First-principles data

1. dipotassium tritelluride (space group Pnma, #62), O_Te defect, site 4c at 0.24 0.25 0.79, in the growth that favours it most: r2SCAN+rVV10 with HSE06 band edges (remark: further charges may be stable) formation energy with Fermi level in mid gap 1.28 eV